| Formula | Symmetry | Functional | Result |
|---|---|---|---|
| monoclinic Cs2PaI2Br4 | C2/m | HSE06 | computed band gap 3.24 eV |
| monoclinic La2ScAlO6 | P21/c | r²SCAN | bulk over shear modulus 1.84; longitudinal sound speed 7.09 km/s; transverse sound speed 3.98 km/s; mean sound speed 4.43 km/s; Debye temperature 575 K; minimum lattice thermal conductivity 1.6 W/(m K) |
| tetragonal ZrFe5Si3 | P4/mmm | r²SCAN | mean Bader basin volume (Zr) 13.9 Å³; mean Bader basin volume (Fe) 11.5 Å³; mean Bader basin volume (Si) 15.3 Å³ |
| cubic SrCo4As12 | Im-3 | r²SCAN | states at the Fermi level per eV per atom of its element (Sr 4d) 0.13; states at the Fermi level per eV per atom of its element (Co 3d) 0.55; states at the Fermi level per eV per atom of its element (As 4s) 0.061; states at the Fermi level per eV per atom of its element (As 4p) 0.19 |